First-principles data

| crystal | space group | case | method | remark | result |
|---|---|---|---|---|---|
| GeO14Ti3Y4 | R-3m, No. 166 | fluorine substituting for oxygen, 18h site at (0.14, 0.86, 0.69) | r2SCAN with HSE06 band edges | further charges may be stable | N_unpaired (q = +1) 0.00; N_unpaired (q = 0) 1 |
| As4Ga2MgSi | I-42m, No. 121 | phosphorus substituting for silicon | r2SCAN with HSE06 band edges | - | N_unpaired (q = +1) 0.00; N_unpaired (q = 0) 1; N_unpaired (q = -1) 0.00 |
| SrTiSiO5 | C2/c | O vacancy, site 8f at 0.19 0.43 0.9 | r2SCAN with HSE06 band edges | further charges may be stable | N_unpaired (q = +2) 0.00; N_unpaired (q = +1) 1 |
| S5SeSr6 | C2/m, No. 12 | lithium substituting for strontium, Wyckoff 8j, x = 0.25, y = 0.33, z = 0.75 | r2SCAN+rVV10 with HSE06 band edges | - | N_unpaired (q = +3) 0.00; N_unpaired (q = 0) 1; N_unpaired (q = -1) 0.00 |
| Al2AsSb | I-42d, No. 122 | arsenic interstitial | r2SCAN+rVV10 with HSE06 band edges | - | N_unpaired (q = +2) 1; N_unpaired (q = +1) 0.00; N_unpaired (q = 0) 1; N_unpaired (q = -1) 0.00 |
| MgO10P2Ti2 | P2_1/c, No. 14 | magnesium vacancy defect | r2SCAN with HSE06 band edges | - | N_unpaired (q = +4) 0.00; N_unpaired (q = +2) 2; N_unpaired (q = +1) 1; N_unpaired (q = 0) 0.00; N_unpaired (q = -1) 1; N_unpaired (q = -2) 0.00 |
| CdK2O2 | Pbcn, No. 60 | lithium substituting for cadmium | r2SCAN with HSE06 band edges | - | N_unpaired (q = +1) 2; N_unpaired (q = 0) 1; N_unpaired (q = -1) 0.00 |
| AgAuCl4 | C2/c, No. 15 | silver antisite on the gold site | r2SCAN+rVV10 with HSE06 band edges | further charges may be stable | N_unpaired (q = 0) 0.00; N_unpaired (q = -1) 1 |
| 4H-SiC | P63mc | Mo on Si's site, site 2a at 0 0 0 | r2SCAN with HSE06 band edges | - | N_unpaired (q = +2) 0.00; N_unpaired (q = +1) 1; N_unpaired (q = 0) 2 |
| HgMg2S3 | Fdd2, No. 43 | lithium substituting for mercury | r2SCAN with HSE06 band edges | - | N_unpaired (q = +1) 0.00; N_unpaired (q = 0) 1; N_unpaired (q = -1) 0.00 |
| Cs2CdSn3Se8 | P212121 | Cd vacancy | r2SCAN+rVV10 with HSE06 band edges | further charges may be stable | N_unpaired (q = +2) 0.00; N_unpaired (q = +1) 1; N_unpaired (q = 0) 0.00; N_unpaired (q = -2) 0.00 |
| LaSeF | P63/mmc | S on F's site | r2SCAN with HSE06 band edges | - | N_unpaired (q = +3) 0.00; N_unpaired (q = +2) 1; N_unpaired (q = +1) 0.00; N_unpaired (q = -1) 0.00 |
| Ba2In2O5 | Ima2 | interstitial O | r2SCAN with HSE06 band edges | further charges may be stable | N_unpaired (q = -1) 1; N_unpaired (q = -2) 0.00 |
| As4Mg5Rb2 | Cmcm, No. 63 | rubidium vacancy defect | r2SCAN+rVV10 with HSE06 band edges | further charges may be stable | N_unpaired (q = 0) 1; N_unpaired (q = -1) 0.00 |
| O6SnTa2 | C2/c, No. 15 | tin vacancy defect | r2SCAN with HSE06 band edges | further charges may be stable | N_unpaired (q = -1) 1; N_unpaired (q = -2) 0.00 |
| Ni3S8Ta2 | Pbam, No. 55 | phosphorus substituting for sulfur, at (x, y, z) = (0.01, 0.85, 0), Wyckoff 4g | r2SCAN with HSE06 band edges | - | N_unpaired (q = 0) 1; N_unpaired (q = -1) 0.00 |
| wurtzite AsIn | - | arsenic interstitial | r2SCAN+rVV10 with HSE06 band edges | - | N_unpaired (q = +1) 0.00; N_unpaired (q = 0) 1 |
| O12Pb4TiZr3 | P1, No. 1 | lead antisite on the zirconium site, on the 1a site, fractional coordinates 0.64, 0.69, 0.88 | r2SCAN with HSE06 band edges | - | N_unpaired (q = +1) 1; N_unpaired (q = 0) 0.00; N_unpaired (q = -2) 0.00 |
| tetragonal BaO2 | I4/mmm | C on O's site | r2SCAN with HSE06 band edges | - | N_unpaired (q = +1) 1; N_unpaired (q = 0) 0.00; N_unpaired (q = -1) 1 |
| Ge7Si25 | P1, No. 1 | nitrogen substituting for germanium, on the 1a site, fractional coordinates 0.87, 0.37, 0.75 | r2SCAN with HSE06 band edges | further charges may be stable | N_unpaired (q = 0) 1; N_unpaired (q = -1) 0.00 |
| AgCu2NbSe4 | P-42m, No. 111 | fluorine substituting for selenium | r2SCAN+rVV10 with HSE06 band edges | - | N_unpaired (q = +1) 0.00; N_unpaired (q = 0) 1; N_unpaired (q = -1) 0.00 |
| Hg3CdS4 | I-42m | S on Cd's site | r2SCAN+rVV10 with HSE06 band edges | further charges may be stable | N_unpaired (q = +2) 0.00; N_unpaired (q = +1) 1; N_unpaired (q = 0) 0.00 |
| CdMg3Te4 | P-43m, No. 215 | nickel substituting for magnesium | r2SCAN+rVV10 with HSE06 band edges | - | N_unpaired (q = +1) 3; N_unpaired (q = 0) 2; N_unpaired (q = -1) 1 |
| BeTe4Zn3 | I-42m, No. 121 | tellurium antisite on the zinc site, on the 2a site, fractional coordinates 0, 0, 0 | r2SCAN+rVV10 with HSE06 band edges | - | N_unpaired (q = +2) 0.00; N_unpaired (q = +1) 1; N_unpaired (q = 0) 0.00; N_unpaired (q = -1) 1; N_unpaired (q = -2) 0.00 |